Task: estimate the r2SCAN+rVV10 result for Ba7Sb4O [C2/m].
Answer: C11 43.2 GPa, C12 15.5 GPa, C13 13.9 GPa, C22 43.9 GPa, C23 24.8 GPa and C33 38.4 GPa